Compound  Space group  Case  Method  Result
orthorhombic Zn5PdBa2  #63  -  DFT (r2SCAN)  heat of formation -0.28 eV atom⁻¹
tetragonal Rh2BaGe2  #139  (101) surface plane, terminated by half a layer of Ba, with Rh beneath  DFT (r2SCAN)  work function Φ 2.60 eV
hexagonal AlMn3Nb3Si2  #189  double counting: fixed, bands: r2scan, kelvin: 600  r²SCAN+DMFT at 600 K with a fixed double counting  magnetic-ion contribution to the states at the poorer edge of the DMFT gap (0 if there is no gap or a wide band sets it) 0.00 %
orthorhombic GdTeI  #59  -  DFT (r2SCAN)  atomic volume 41.2 Å3/atom
DyY3V4O16  C222  -  r²SCAN shifted to the HSE06 gap  refractive index at 589 nm for light polarized along a 2.20; refractive index for 589 nm light polarised parallel to the b-axis 2.01; refractive index at 589 nm for light polarized along c 2.01
monoclinic IrCaCl6  #12  -  r²SCAN+rVV10  electron effective mass 20.00 m_e
RbClO3  R3m  -  DFT (r2SCAN)  maximum phonon frequency 1021 cm^-1; frequency of the highest longitudinal optical (LO) mode at the Γ point 1021 cm^-1; mean phonon frequency 356 cm^-1; Debye characteristic temperature from the first moment of the phonon spectrum 684 K; largest gap in the phonon spectrum 325 cm^-1; zero-point vibrational energy (ZPVE) 66.3 meV atom⁻¹
orthorhombic Ir4RhCo3  #51  -  DFT (r2SCAN)  electric field gradient (EFG) V_zz at rhodium nuclei 1.20 ×10²¹ V/m²